First-principles data

We ran r2SCAN+rVV10 with HSE06 band edges on V$_{\mathrm{Ge}}$ in ordered Sn$_{0.5}$Ge$_{0.5}$Te (space group No. 62) (in the growth limit that most favours this defect) and found that its charge-state 0 formation energy (E$_{F}$ at the VB maximum) is 0.21 eV, its charge-state -1 formation energy (E$_{F}$ at the VB maximum) is 0.22 eV and its charge-state -2 formation energy (E$_{F}$ at the VB maximum) is 0.27 eV. When At$_{2}$Br (space group No. 5) is calculated with r2SCAN+rVV10, the theoretical smallest valence-to-conduction band separation at the same k-point is 1.02 eV, the theoretical band gap including spin-orbit coupling is 0.61 eV and the theoretical smallest direct gap including spin–orbit coupling (SOC) is 0.71 eV. We ran r2SCAN + spin-orbit coupling on rock-salt BaTe (space group Fm-3m) and found that its undoped Seebeck coefficient at 900 K is -305 μV K⁻¹. When holes in rock-salt CaSe (space group Fm-3m) is calculated with HSE06 + spin-orbit coupling, the peak thermoelectric power factor per relaxation time at 900 K for a thermopower magnitude of 100 μV/K or more is 28 ×10¹⁰ W/(m K² s). We ran r2SCAN+rVV10 on HgGa2Po4 (space group I-4) and found that its DOS(E$_{F}$) (with SOC) is 0.019 per eV per atom. When terbium gallium borate (space group No. 155) is calculated with DFT (r2SCAN) (remark: 4f levels left out), the convex hull distance ΔE$_{hull}$ is 7 meV per atom and the calculated density is 5.22 g/cm³. When MnCoAl$_{2}$ (space group No. 139) is calculated with DFT (r2SCAN), the worst-axis ρ$_{0λ}$ is 26.2 ×10⁻¹⁶ Ω m². When Dy$_{2}$NiMnO$_{6}$ (space group No. 14) is calculated with r2SCAN+U, the max. phonon frequency is 675 1/cm, the highest zone-center longitudinal optical phonon frequency is 669 1/cm, the arithmetic mean of the phonon frequencies is 351 1/cm, the Debye temperature from the mean phonon frequency is 674 K, the max. phononic bandgap width is 7 1/cm and the zero-point energy correction is 65.4 meV per atom.